DFT results

Crystal, Symmetry, Theory, Smallest eigenvalue of the electron effective-mass tensor [m_e], Conduction-band effective mass along the heaviest axis [m_e], n-type DOS effective mass [m_e], Effective DOS Nc (T = 300 K) [cm⁻³], mh* [m_e], mh* in the lightest direction [m_e]
Y4C7, P21/c, HSE06 with spin–orbit coupling, 0.11, 2.0, 0.42, 6.8e+18, 0.39, 0.24